Simulation summary

| Crystal | Functional | Remark | Result |
|---|---|---|---|
| Cu(111)/LaAsTe(101) Schottky contact | r2SCAN+rVV10 with HSE06 band edges | this method failed a lab check: a barrier's change between two metals on one substrate | electron barrier 0.130 eV |
| Ag₃Sb/diamond(100) Schottky junction | r2SCAN with HSE06 band edges | this method failed its lab check | electron barrier 4.13 eV; hole barrier 1.17 eV |
| Re on AlAs(001) | r2SCAN with HSE06 band edges | this method failed a lab check: a barrier's change between two contacts on one III–V crystal; this method failed a lab check: a barrier's change between two nitrides or other such compounds on Si or Ge | electron barrier 1.07 eV; hole barrier 0.919 eV |
| Zn(0001)/BaBr₂(001) Schottky contact | r2SCAN+rVV10 with HSE06 band edges | this method failed a lab check: a barrier's change between two metals on one substrate | electron barrier 2.49 eV; hole barrier 2.70 eV |
| VP₄/InAlAs₂(110) Schottky junction | r2SCAN with HSE06 band edges | this method failed its lab check | electron barrier 0.64 eV; hole barrier 0.72 eV |
| As(011̄2)–monolayer MoSSe (S side down) interface | r2SCAN+rVV10 with HSE06 band edges | this method failed a lab check: a barrier's change between two contacts, against spectra | electron barrier 0.288 eV; hole barrier 1.659 eV |
| As(0001)/WS₂(0001) Schottky contact | r2SCAN+rVV10 with HSE06 band edges | this method failed a lab check: a barrier's change between two metals on one substrate | electron barrier 0.40 eV; hole barrier 1.11 eV |
| Fm-3m Cu(110) on Pnma LaLuO3(111) | r2SCAN+rVV10 with HSE06 band edges | this method failed a lab check: a barrier's change between two metals on one substrate | electron barrier 3.32 eV; hole barrier 3.24 eV |
| ThTe(110)/cubic GaN(110) Schottky contact | r2SCAN+rVV10 with HSE06 band edges | this method failed a lab check: a barrier's change between two metals on one substrate | electron barrier 0.44 eV; hole barrier 2.57 eV |
| Fm-3m TiC(100) on P43212 SiO2(001) | r2SCAN+rVV10 with HSE06 band edges | this method failed a lab check: a barrier's change between two metals on one substrate | electron barrier 4.21 eV; hole barrier 3.38 eV |
| Hf₅Ge₃(101̄0)/Ca₂SnO₄(010) Schottky contact | r2SCAN+rVV10 with HSE06 band edges | this method failed a lab check: a barrier's change between two metals on one substrate | electron barrier 0.254 eV; hole barrier 4.22 eV |
| Ta₂C(0001)/BaSb₂O₆(101̄1) Schottky contact | r2SCAN+rVV10 with HSE06 band edges | this method failed a lab check: a barrier's change between two metals on one substrate | electron barrier 0.93 eV; hole barrier 3.93 eV |